* orthorhombic Ga2S2Se (#44): DFT-PBEsol unit-cell volume 221.2 Å³, number of atoms in the cell 10
* Ni3Cu5Zn5Ga2 (P4mm): DFT-r2SCAN cell volume V 186.9 Å³, number of formula units Z 1, volume per atom 12.46 Å³
* rhombohedral Sc7CuO12 (#146): DFT-r2SCAN unit cell volume (hexagonal axes) 685.2 Å³, number of formula units Z 3, volume per atom 11.42 Å³
* trigonal B2Al4P5As (#156): DFT (LDA) unit cell volume 210.5 Å³, number of formula units Z 1, volume per atom 17.54 Å³